DFT results

hexagonal LaTiAsO6 (space group No. 182) was studied in r2SCAN+U, where its unit cell volume (Z = 2) equals 227.9 Å³ and its volume per atom equals 12.66 Å³.
Within r2SCAN, alpha-BaCu2Se2 is found to have a unit cell volume (20 atoms) of 433.6 Å³.
trigonal In5AlP4As2 (space group No. 156) was studied in SevenNet-0+D3(BJ) (machine-learned potential), where its unit cell volume (Z = 1) equals 305.2 Å³ and its volume per atom equals 25.43 Å³.
hexagonal Zr4CuInC2 (space group No. 187) was studied in r2SCAN, where its unit cell volume (8 atoms) equals 137.2 Å³ and its volume per atom equals 17.15 Å³.
PtPdNi2Si2 (space group P4mm) was studied in HSE06, where its unit cell volume (6 atoms) equals 74.86 Å³.
tetragonal TaIn2 (space group No. 123) was studied in HSE03, where its unit cell volume (3 atoms) equals 64.55 Å³.
Cu2CdO4 (space group I41/a) was studied in r2SCAN+U, where its unit cell volume (28 atoms) equals 298.8 Å³ and its volume per atom equals 10.67 Å³.
Within AM05, Au5In (space group P4/mmm) is found to have a unit cell volume of 108.5 Å³ and a number of atoms in the cell of 6.
tetragonal Ru2NiCuAl2 (space group No. 99) was studied in PET-OMAD-S (machine-learned potential), where its unit cell volume equals 149.5 Å³ and its number of formula units Z equals 2.
Within LDA, tetragonal Bi2Te (space group No. 129) is found to have a unit cell volume of 182.5 Å³, a number of formula units Z of 2 and a volume per atom of 30.42 Å³.
Within PBE, orthorhombic Sm2CoNi2Ga9 (space group No. 63) is found to have a unit cell volume (56 atoms) of 916.7 Å³.
RuGe2 (space group C2/m) was studied in r2SCAN, where its unit cell volume (Z = 4) equals 186.8 Å³.
Within PW91, tetragonal Cd3STe2 (space group No. 119) is found to have a unit cell volume of 389.6 Å³ and a number of formula units Z of 2.
monoclinic MgCuF4 (space group No. 14) was studied in PBEsol, where its unit cell volume equals 134.2 Å³ and its number of atoms in the cell equals 12.
Within r2SCAN+D4, YO(OH) (space group P21/m) is found to have a unit cell volume (Z = 2) of 87.60 Å³.
Within PET-OMAD-S (machine-learned potential), tetragonal Hg2CuSbS4 (space group No. 121) is found to have a unit cell volume of 384.8 Å³ and a number of atoms in the cell of 16.
Within r2SCAN+rVV10, BaAs2P (space group C2/m) is found to have a unit cell volume (16 atoms) of 422.2 Å³ and a volume per atom of 26.39 Å³.
Within AM05, cubic NbAl2 (space group No. 225) is found to have a unit cell volume (12 atoms) of 236.7 Å³.
trigonal MoSSe (space group No. 164) was studied in GFN1-xTB (tight binding) (remark: doubtful: it relaxed to a cell whose proportions differ from the given one's by over 8%), where its unit cell volume (6 atoms) equals 114.7 Å³.
Within PBEsol, Lu2GaScSe6 (space group P-6m2) is found to have a unit cell volume of 261.4 Å³ and a number of atoms in the cell of 10.
GaGeP (space group P3m1) was studied in PET-MAD-S 1.6 (machine-learned potential), where its unit cell volume (Z = 2) equals 126.8 Å³.
BaIn2 (space group Imma) was studied in PBEsol, where its unit cell volume (12 atoms) equals 373.9 Å³.
Within HSEsol, chalcopyrite lithium gallium telluride is found to have a unit cell volume of 465.0 Å³ and a number of formula units Z of 4.
Within PBE+U, orthorhombic Rb2Na3VO4 (space group No. 72) is found to have a unit cell volume of 768.0 Å³ and a number of atoms in the cell of 40.